{"compound": "PtCo3", "space_group": "Fmmm", "method": "PBEsol+DMFT", "linear specific heat coefficient γ [mJ/(mol K²)]": 52.52}
{"compound": "hexagonal Fe₃GaSi₂", "space_group": "P6/mmm", "system": "-1.6% biaxial strain in the (0001) plane", "method": "PBEsol+DMFT", "linear specific heat coefficient γ [mJ/(mol K²)]": 100.14}
{"compound": "monoclinic VSn₂TaTe₇Se", "space_group": "Pm", "system": "at 4 GPa", "method": "PBEsol+DMFT", "linear specific heat coefficient γ [mJ/(mol K²)]": 13.88}
{"compound": "tetragonal FeCo₃S₄", "space_group": "I4̄2m", "method": "PBEsol+DMFT", "linear specific heat coefficient γ [mJ/(mol K²)]": 30.312}